First-principles data

Within DFT-r2SCAN, LiErRh2 (space group Fm-3m) is found to have a unit cell volume of 253.0 Å³, a number of formula units Z of 4 and a volume per atom of 15.81 Å³.
SiS2 (space group C2/c, #15) was studied in HSE06+D3(BJ), where its unit cell volume (Z = 4) equals 276.8 Å³.
Within vdW-DF3-opt1, H8N2ClF (space group F-43m) is found to have a unit cell volume of 363.7 Å³ and a number of formula units Z of 4.
Within r²SCAN+rVV10, CsI2F (space group P4/mmm, #123) is found to have a unit cell volume (4 atoms) of 148.3 Å³.